At the r²SCAN level, LaZr₉O₂₀ in P1 shows a number of 5d electrons per lanthanum atom in filled states of 1.2, a centroid of the occupied La 5d PDOS (E_VBM = 0) of -2.77 eV, a number of 4f electrons per lanthanum atom in filled states of 0.2, a centroid of the occupied La 4f PDOS (E_VBM = 0) of -1.54 eV, a number of 4d electrons per zirconium atom in filled states of 1.7 and a centroid of the occupied Zr 4d PDOS (E_VBM = 0) of -3.17 eV.
At the r²SCAN level, Pt₂PdIn in P2₁/m shows a number of 5d electrons per platinum atom in filled states of 9.0, an occupied Pt 5d band centre relative to E_F of -2.95 eV, a number of 4d electrons per palladium atom in filled states of 9.3, an occupied Pd 4d band centre relative to E_F of -2.87 eV, a number of 5s electrons per indium atom in filled states of 1.1 and an occupied In 5s band centre relative to E_F of -6.73 eV.
According to r2SCAN+rVV10, Tl₂PbMgBr₆ in P2₁/c has a number of 4p electrons per bromine atom in filled states of 5.5 and a centroid of the occupied Br 4p PDOS (E_VBM = 0) of -1.67 eV.
According to r²SCAN, ZrTiIn₂ in P4/mmm has a number of 4d electrons per zirconium atom in filled states of 3.3, an occupied Zr 4d band centre relative to E_F of -1.84 eV, a number of 3d electrons per titanium atom in filled states of 2.8, an occupied Ti 3d band centre relative to E_F of -1.46 eV, a number of 5s electrons per indium atom in filled states of 1.1 and an occupied In 5s band centre relative to E_F of -6.35 eV.
According to r²SCAN, Mg₃Pd in Pnma has a number of 4d electrons per palladium atom in filled states of 9.7 and an occupied Pd 4d band centre relative to E_F of -3.37 eV.
At the r2SCAN+U+rVV10 level, CoSb₂S₂O₄F₁₂ in P-1 shows a number of 3p electrons per sulfur atom in filled states of 2.2, a centroid of the occupied S 3p PDOS (E_VBM = 0) of -4.75 eV, a number of 2p electrons per oxygen atom in filled states of 4.7, a centroid of the occupied O 2p PDOS (E_VBM = 0) of -3.20 eV, a number of 2p electrons per fluorine atom in filled states of 5.6 and a centroid of the occupied F 2p PDOS (E_VBM = 0) of -3.21 eV.
At the r²SCAN level, LaMoBO₆ in P2₁/c shows a number of 2p electrons per boron atom in filled states of 1.1, a centroid of the occupied B 2p PDOS (E_VBM = 0) of -5.06 eV, a number of 2p electrons per oxygen atom in filled states of 4.8 and a centroid of the occupied O 2p PDOS (E_VBM = 0) of -2.11 eV.
At the r2SCAN+rVV10 level, C12H10N2O4SZn in C2/c shows a number of 2p electrons per carbon atom in filled states of 2.8, a centroid of the occupied C 2p PDOS (E_VBM = 0) of -4.93 eV, a number of 2p electrons per oxygen atom in filled states of 5.0, a centroid of the occupied O 2p PDOS (E_VBM = 0) of -2.83 eV, a number of 3p electrons per sulfur atom in filled states of 1.2 and a centroid of the occupied S 3p PDOS (E_VBM = 0) of -6.04 eV.
At the r2SCAN+rVV10 level, Rb2GdYS4 in P-3m1 shows a number of 4p electrons per rubidium atom in filled states of 6.0, a centroid of the occupied Rb 4p PDOS (E_VBM = 0) of -10.08 eV, a number of 5d electrons per gadolinium atom in filled states of 1.8, a number of 4f electrons per gadolinium atom in filled states of 7.1, a centroid of the occupied Gd 4f PDOS (E_VBM = 0) of -3.68 eV and a number of 4d electrons per yttrium atom in filled states of 1.7.
According to r²SCAN, La₂Th₅O₁₃ in R3m has a number of 5f electrons per thorium atom in filled states of 0.6, a centroid of the occupied Th 5f PDOS (E_VBM = 0) of -1.43 eV, a number of 2p electrons per oxygen atom in filled states of 4.7 and a centroid of the occupied O 2p PDOS (E_VBM = 0) of -1.74 eV.
According to r²SCAN, LaTi₂Ga₄ in I4/mmm has a number of 5d electrons per lanthanum atom in filled states of 2.4, an occupied La 5d band centre relative to E_F of -2.52 eV, a number of 4f electrons per lanthanum atom in filled states of 0.2, an occupied La 4f band centre relative to E_F of -1.76 eV, a number of 3d electrons per titanium atom in filled states of 2.9 and an occupied Ti 3d band centre relative to E_F of -1.44 eV.
At the r²SCAN level, SrAu5In2 in Immm shows a number of 5d electrons per gold atom in filled states of 9.7, an occupied Au 5d band centre relative to E_F of -4.52 eV, a number of 5s electrons per indium atom in filled states of 1.4, an occupied In 5s band centre relative to E_F of -5.58 eV, a number of 5p electrons per indium atom in filled states of 2.3 and an occupied In 5p band centre relative to E_F of -3.24 eV.
According to r2SCAN+rVV10, HgCdRe2O8 in C2/m has a number of 5d electrons per mercury atom in filled states of 10, a centroid of the occupied Hg 5d PDOS (E_VBM = 0) of -3.80 eV, a number of 4d electrons per cadmium atom in filled states of 9.9, a centroid of the occupied Cd 4d PDOS (E_VBM = 0) of -6.80 eV, a number of 5d electrons per rhenium atom in filled states of 3.9 and a centroid of the occupied Re 5d PDOS (E_VBM = 0) of -5.42 eV.
According to r2SCAN+rVV10, Sr₄GeI₄ in C2/m has a number of 4s electrons per germanium atom in filled states of 1.7, a centroid of the occupied Ge 4s PDOS (E_VBM = 0) of -7.08 eV, a number of 4p electrons per germanium atom in filled states of 4.6, a centroid of the occupied Ge 4p PDOS (E_VBM = 0) of -0.71 eV, a number of 5p electrons per iodine atom in filled states of 5.7 and a centroid of the occupied I 5p PDOS (E_VBM = 0) of -4.49 eV.
According to r²SCAN, CeNiB₄ in I4/mmm has a number of 5d electrons per cerium atom in filled states of 2.2, an occupied Ce 5d band centre relative to E_F of -3.74 eV, a number of 4f electrons per cerium atom in filled states of 1.0, an occupied Ce 4f band centre relative to E_F of -1.04 eV, a number of 3d electrons per nickel atom in filled states of 8.6 and an occupied Ni 3d band centre relative to E_F of -2.58 eV.
According to r2SCAN+rVV10, AuPS₄ in P-1 has a number of 5d electrons per gold atom in filled states of 9.1, a centroid of the occupied Au 5d PDOS (E_VBM = 0) of -4.65 eV, a number of 3p electrons per phosphorus atom in filled states of 2.8, a number of 3p electrons per sulfur atom in filled states of 4.5 and a centroid of the occupied S 3p PDOS (E_VBM = 0) of -3.00 eV.